## CsPb(CO3)F (cesium lead carbonate fluoride) (space group P-6m2, hexagonal)
r²SCAN results
electric field gradient Vzz at F: 5.54 ×10²¹ V/m²
asymmetry parameter η of the F EFG tensor: 0.00

## delafossite cuprous ferrite (space group R-3m, rhombohedral)
r²SCAN+U results
electric field gradient Vzz at O: 3.05 ×10²¹ V/m²
asymmetry parameter η of the O EFG tensor: 0.02
magnitude of CQ(O): 1.89 MHz
highest nuclear quadrupole resonance frequency of oxygen: 0.566 MHz

## Cd2SeO6H2 (space group C2/c, monoclinic)
r²SCAN results
electric field gradient Vzz at Cd: -10.9 ×10²¹ V/m²
asymmetry parameter η of the Cd EFG tensor: 0.45
electric field gradient Vzz at H: 3.92 ×10²¹ V/m²
asymmetry parameter η of the H EFG tensor: 0.03
magnitude of CQ(H): 0.271 MHz
highest nuclear quadrupole resonance frequency of hydrogen: 0.205 MHz

## Ni4ScLa (space group F-43m, cubic)
r²SCAN results
electric field gradient Vzz at La: 0.00 ×10²¹ V/m²
electric field gradient Vzz at Sc: 0.00 ×10²¹ V/m²
electric field gradient Vzz at Ni: -3.58 ×10²¹ V/m²
asymmetry parameter η of the Ni EFG tensor: 0.00
magnitude of CQ(Ni): 14.0 MHz
highest nuclear quadrupole resonance frequency of nickel: 7.01 MHz

## NaMoF6 (space group C2/m)
r²SCAN+U results
electric field gradient Vzz at Na: -0.34 ×10²¹ V/m²
asymmetry parameter η of the Na EFG tensor: 0.34
magnitude of CQ(Na): 0.856 MHz
highest nuclear quadrupole resonance frequency of sodium: 0.436 MHz
electric field gradient Vzz at Mo: 17.3 ×10²¹ V/m²
asymmetry parameter η of the Mo EFG tensor: 0.12

## CoTi4N2 (space group Cmcm, orthorhombic)
r²SCAN results
electric field gradient Vzz at Co: 6.19 ×10²¹ V/m²
asymmetry parameter η of the Co EFG tensor: 0.80
magnitude of CQ(Co): 62.9 MHz
highest nuclear quadrupole resonance frequency of cobalt: 12.6 MHz
electric field gradient Vzz at N: -0.14 ×10²¹ V/m²
asymmetry parameter η of the N EFG tensor: 0.51

## K2Os3O5Cl7 (space group C2/c)
r²SCAN results
electric field gradient Vzz at K: 1.22 ×10²¹ V/m²
asymmetry parameter η of the K EFG tensor: 0.64
magnitude of CQ(K): 1.78 MHz
highest nuclear quadrupole resonance frequency of potassium: 0.948 MHz

## Mg4P6N12Te (space group I-43m, cubic)
r²SCAN results
electric field gradient Vzz at N: 5.81 ×10²¹ V/m²
asymmetry parameter η of the N EFG tensor: 0.60
magnitude of CQ(N): 2.87 MHz
highest nuclear quadrupole resonance frequency of nitrogen: 2.58 MHz
electric field gradient Vzz at Te: 0.00 ×10²¹ V/m²

## TlI3 (thallium triiodide) (space group Pnma, orthorhombic)
r²SCAN+rVV10 results
electric field gradient Vzz at Tl: 2.25 ×10²¹ V/m²
asymmetry parameter η of the Tl EFG tensor: 0.40

## MoIn2TeO8 (space group Cmmm, orthorhombic)
r²SCAN results
electric field gradient Vzz at In: -4.93 ×10²¹ V/m²
asymmetry parameter η of the In EFG tensor: 0.97
magnitude of CQ(In): 92.0 MHz
highest nuclear quadrupole resonance frequency of indium: 14.1 MHz
electric field gradient Vzz at Mo: -5.55 ×10²¹ V/m²
asymmetry parameter η of the Mo EFG tensor: 0.13

## TlLa2NpO8 (space group P2/m)
r²SCAN results
electric field gradient Vzz at Np: 62.3 ×10²¹ V/m²
asymmetry parameter η of the Np EFG tensor: 0.02

## Ga2AuAgSc4 (space group R-3m, rhombohedral)
r²SCAN results
electric field gradient Vzz at Ag: -0.59 ×10²¹ V/m²
asymmetry parameter η of the Ag EFG tensor: 0.00
electric field gradient Vzz at Ga: 0.28 ×10²¹ V/m²
asymmetry parameter η of the Ga EFG tensor: 0.00
magnitude of CQ(Ga): 1.14 MHz
highest nuclear quadrupole resonance frequency of gallium: 0.572 MHz

## C17H15NO4S (space group P-1)
r²SCAN+rVV10 results
electric field gradient Vzz at N: -6.34 ×10²¹ V/m²
asymmetry parameter η of the N EFG tensor: 0.87
magnitude of CQ(N): 3.13 MHz
highest nuclear quadrupole resonance frequency of nitrogen: 3.03 MHz
electric field gradient Vzz at S: 8.67 ×10²¹ V/m²
asymmetry parameter η of the S EFG tensor: 0.27

## Ba2Pd6InSb (space group R-3m)
r²SCAN results
electric field gradient Vzz at Sb: 9.02 ×10²¹ V/m²
asymmetry parameter η of the Sb EFG tensor: 0.00
magnitude of CQ(Sb): 118 MHz
highest nuclear quadrupole resonance frequency of antimony: 35.5 MHz

## In3Ni2Ca3 (space group C2/m, monoclinic)
r²SCAN results
electric field gradient Vzz at Ni: 3.61 ×10²¹ V/m²
asymmetry parameter η of the Ni EFG tensor: 0.11
magnitude of CQ(Ni): 14.2 MHz
highest nuclear quadrupole resonance frequency of nickel: 7.09 MHz

## NiPS (space group Pmn21)
r²SCAN results
electric field gradient Vzz at Ni: 1.58 ×10²¹ V/m²
asymmetry parameter η of the Ni EFG tensor: 0.63
magnitude of CQ(Ni): 6.20 MHz
highest nuclear quadrupole resonance frequency of nickel: 3.30 MHz
electric field gradient Vzz at P: 6.82 ×10²¹ V/m²
asymmetry parameter η of the P EFG tensor: 0.32